DFT results

According to hybrid DFT (HSE06), NiAlCrO₄ (No. 91) has an electronic permittivity of 3.98, a refractive index of 1.99, a birefringence of 0.003, a reflectance below the gap of 0.110 and an electronic polarisability of 8.10 Å³ per formula unit.